Calculated properties

* AlInAs2 grown cation-first on GaInSb2 that is strained by +0%: LDA (remark: positive if it keeps its carrier in the second material) valence band offset 0.362 eV, conduction band offset -0.0235 eV